| compound | symmetry | system | method | remark | result |
|---|---|---|---|---|---|
| LuMoN3 | Ama2 | - | r2SCAN | - | E_f -1.06 eV atom⁻¹ |
| K2Mn3V2O8(OH)2 | C2/m | - | r²SCAN+U | - | maximum local spin magnetic moment μ_spin within a sphere 4.18 Bohr magnetons |
| SrIrIO6 | P312 | - | r2SCAN | - | E_f -1.23 eV atom⁻¹ |
| HfNiRhIn | F-43m | - | r2SCAN | - | unscreened free-electron (Drude) plasma energy 3.14 eV; minimum unscreened ħω_p over polarizations 2.98 eV; energy of the lowest-lying plasmon 13.78 eV; solar-weighted absorptance of an optically thick sample 47 %; VLT (10 nm film) 33 %; mean imaginary part of the interband dielectric function from 800 to 2500 nm 31 |
| Sn3BiAs4 | Cmmm | - | r²SCAN+rVV10 | metallic, and in good metals electrons carry most of the heat | bulk-to-shear modulus ratio 1.87; longitudinal elastic wave velocity (vl) 4.13 km s⁻¹; sound velocity vT (shear mode) 2.31 km s⁻¹; average elastic wave velocity vm 2.57 km s⁻¹; Debye temperature 264 K; amorphous limit of the lattice thermal conductivity 0.58 W/m-K |
| Rh5PdPt6 | Immm | - | r2SCAN | - | elastic constant C11 335 GPa; elastic constant C12 181 GPa; elastic constant C13 196 GPa; elastic constant C22 298 GPa; elastic constant C23 179 GPa; elastic constant C33 328 GPa |
| AcCrO3 | Pm-3m | - | r²SCAN+U | - | magnitude of ms(Cr) with SOC 2.36 Bohr magnetons |
| SnPtS4 | P3m1 | 1:1 superlattice | HSE06+D3(BJ) | - | calculated bandgap 1.67 eV |